Compound & Space group & Case & Theory & Remark & Result \\
\hline
Ru₆WNbSi₄ & I4/mmm & pressurized to 6 GPa & optPBE-vdW & - & volume per atom 13.4 Å^3/atom \\
ZnBaGe & P6₃/mmc & - & r2SCAN & - & ρλ along the worst axis 151 ×10⁻¹⁶ Ω m² \\
PtLaI & P3̄m1 & under biaxial strain of +2.25% in the (0001) plane & r2SCAN+D3(BJ) & without LO-TO splitting & highest phonon wavenumber at q = 0 (without LO–TO splitting) 164 cm-1 \\
Ti5Ni4P4 & I4/m & - & r2SCAN & - & V_zz at the Ni nucleus 2.66 ×10²¹ V/m²; Ni quadrupolar asymmetry parameter η_Q 0.08; absolute value of the nuclear quadrupole coupling constant of nickel 10.4 MHz; highest nuclear quadrupole resonance frequency of nickel 5.21 MHz; V_zz at the P nucleus 0.75 ×10²¹ V/m²; P quadrupolar asymmetry parameter η_Q 0.20 \\